Simulation summary

Q: What does DFT-r2SCAN give for BaPtGe$_{2}$ (space group Cmcm)?
A: The energy above the hull (EAH) is 39 meV/atom, the E$_{coh}$ is 4.64 eV per atom, the total DOS at the Fermi energy is 0.52 per eV per atom, the bare electronic specific heat coefficient γ is 4.92 mJ/(mol K²), the ρ is 8.48 g/cm³ and the spin-orbit-corrected formation energy per atom is -0.756 eV per atom.

Q: What does r2SCAN+rVV10 give for glassy 74.2HfO$_{2}$-15.1Al$_{2}$O$_{3}$-10.7Ta$_{2}$O$_{5}$ (mol%) (remark: a learned potential made the glass)?
A: The vibrational entropy (300 K) is 2.26 k_B per atom and the zero-point energy (ZPE) is 73.4 meV/atom.

Q: What does DFT-r2SCAN give for Sr$_{2}$AgPtO$_{6}$ (space group P2$_{1}$/c)?
A: The 50 K vibrational entropy is 22 J/(mol K), the 100 K vibrational entropy is 74 J/(mol K), the 200 K vibrational entropy is 173 J/(mol K), the 298 K vibrational entropy is 251 J/(mol K), the 600 K vibrational entropy is 410 J/(mol K) and the 1000 K vibrational entropy is 534 J/(mol K).

Task: estimate the PBEsol+DMFT result for Ni$_{2}$CuAgSn$_{2}$ (space group Amm2).
Answer: Sommerfeld coefficient 7.638 mJ/(mol K²)

Q: What does DFT-r2SCAN give for CaCoRhGe2 (space group I-4m2)?
A: The energy above the hull (EAH) is 24 meV/atom, the E$_{coh}$ is 4.61 eV per atom, the total DOS at the Fermi energy is 0.31 per eV per atom, the bare electronic specific heat coefficient γ is 3.70 mJ/(mol K²) and the ρ is 6.78 g/cm³.

Task: estimate the PBEsol+DMFT result for ordered Nb$_{0.8}$Ta$_{0.2}$C (space group I4/m).
Answer: Sommerfeld coefficient 1.748 mJ/(mol K²)

Q: What does DFT-r2SCAN give for Ti3CrB4 (space group Pm)?
A: The energy above the hull (EAH) is 73 meV/atom, the E$_{coh}$ is 6.08 eV per atom, the total DOS at the Fermi energy is 0.38 per eV per atom, the bare electronic specific heat coefficient γ is 7.12 mJ/(mol K²) and the ρ is 4.99 g/cm³.

Q: What does DFT-r2SCAN give for RhIr$_{2}$Pd (space group R$\bar{3}$m)?
A: The energy above the hull (EAH) is 67 meV/atom, the E$_{coh}$ is 5.90 eV per atom, the total DOS at the Fermi energy is 1.24 per eV per atom, the bare electronic specific heat coefficient γ is 11.68 mJ/(mol K²), the ρ is 17.34 g/cm³ and the spin-orbit-corrected formation energy per atom is 0.032 eV per atom.

Task: estimate the r2SCAN+rVV10 result for glassy Si$_{60}$N$_{40}$ (2.467 g/cm3) (remark: a learned potential made the glass).
Answer: vibrational entropy (300 K) 1.64 k_B per atom and zero-point energy (ZPE) 90.4 meV/atom

Q: What does DFT-r2SCAN give for Ti$_{5}$Ru$_{6}$Zn (space group Immm)?
A: The energy above the hull (EAH) is 0.0 meV/atom, the E$_{coh}$ is 5.94 eV per atom, the total DOS at the Fermi energy is 0.49 per eV per atom, the bare electronic specific heat coefficient γ is 14.0 mJ/(mol K²) and the ρ is 8.88 g/cm³.

Task: estimate the PBEsol+DMFT result for L12 TaCo3 (space group Pm-3m) (-0.75% biaxial strain in the (001) plane).
Answer: Sommerfeld coefficient 11.236 mJ/(mol K²)

Q: What does r2SCAN+U give for marinite Li$_{2}$Fe(SO$_{4}$)$_{2}$?
A: The constant-volume heat capacity (Cv, 50 K) is 32 J/(mol K), the constant-volume heat capacity (Cv, 100 K) is 88 J/(mol K), the constant-volume heat capacity (Cv, 200 K) is 164 J/(mol K), the constant-volume heat capacity (Cv, 298 K) is 211 J/(mol K), the constant-volume heat capacity (Cv, 600 K) is 278 J/(mol K) and the constant-volume heat capacity (Cv, 1000 K) is 306 J/(mol K).

Q: What does DFT-r2SCAN give for TaRhB (space group Cmcm)?
A: The energy above the hull (EAH) is 67 meV/atom, the E$_{coh}$ is 7.20 eV per atom, the total DOS at the Fermi energy is 0.62 per eV per atom, the bare electronic specific heat coefficient γ is 4.41 mJ/(mol K²), the ρ is 13.38 g/cm³ and the spin-orbit-corrected formation energy per atom is -0.669 eV per atom.

Task: estimate the DFT-r2SCAN result for Sc2MgPd4Ga (space group P4/mmm).
Answer: energy above the hull (EAH) 15 meV/atom, E$_{coh}$ 4.48 eV per atom, total DOS at the Fermi energy 0.51 per eV per atom, bare electronic specific heat coefficient γ 9.60 mJ/(mol K²) and ρ 7.73 g/cm³

Q: What does DFT-r2SCAN give for Zr2Ni9Cu (space group P4/mmm)?
A: The energy above the hull (EAH) is 83 meV/atom, the E$_{coh}$ is 5.00 eV per atom, the total DOS at the Fermi energy is 0.53 per eV per atom, the bare electronic specific heat coefficient γ is 14.9 mJ/(mol K²) and the ρ is 8.83 g/cm³.

Q: What does DFT-PBEsol give for calcium diazenide (CaN$_{2}$) (space group I4/mmm)?
A: The S(298.15 K) is 63.27 J/(mol K).